Computed values

formula; case; theory; metastable transition level ε(+/0) measured from the VBM [eV]; metastable transition level ε(+/0) measured down from the CBM [eV]; metastable transition level ε(0/-) measured from the VBM [eV]; metastable transition level ε(0/-) measured down from the CBM [eV]
4H-carborundum; pair made of fluorine in an interstitial position and oxygen in an interstitial position (Fᵢ–Oᵢ); HSE; 1.49; 1.65; 0.71; 2.43